{"formula": "Sc2TiInO", "sg": "P4/mmm", "xc": "DFT-HSE06", "volume per atom [A^3/atom]": 16.8}